When RuPt7 [Fm-3m, #225] is calculated with DFT-PBEsol, the lowest optical-branch frequency at the BZ center (negative for an imaginary mode) is 87.23 1/cm, the EPC constant λ is 0.491 and the electronic mean free path at T = 300 K is 3.224 nm.
We ran DFT-PBEsol on Co4HfNbSi4 [Cmmm, #65] (under uniaxial strain of +2.4% in the [100] direction, other dimensions fixed) and found that its lowest optical-branch frequency at the BZ center (negative for an imaginary mode) is 110.5 1/cm.
When HfTeCl2 [R3m, #160] is calculated with PET-MAD-S 1.6 (machine-learned potential), the lowest optical-branch frequency at the BZ center (negative for an imaginary mode) is 69.07 1/cm.
When Sr4PtPd [C2/m, #12] is calculated with PET-OMat-S (machine-learned potential), the lowest optical-branch frequency at the BZ center (negative for an imaginary mode) is 35.06 1/cm.
We ran DFT-PBEsol on In6P3AsSb2 [P3m1] and found that its lowest optical-branch frequency at the BZ center (negative for an imaginary mode) is 24.12 1/cm, its lattice thermal conductivity at 300 K, averaged over x, y and z is 8.341 W/m·K, its basal-plane (⊥ c) lattice thermal conductivity at T = 300 K is 9.657 W/m·K and its isotopically pure lattice thermal conductivity κ_pure at 300 K, averaged over x, y and z is 8.366 W/m·K.
We ran DFT-PBEsol on KBaOH [P4/nmm, #129] and found that its lowest optical-branch frequency at the BZ center (negative for an imaginary mode) is -96.24 1/cm.
We ran DFT-HSE06 on Sb3AlN3As [Pm, #6] and found that its lowest optical-branch frequency at the BZ center (negative for an imaginary mode) is -163.6 1/cm.
We ran SevenNet-l3i5 (machine-learned potential) on Ni3Pd6Sn2Bi [P3m1, #156] and found that its lowest optical-branch frequency at the BZ center (negative for an imaginary mode) is 15.06 1/cm.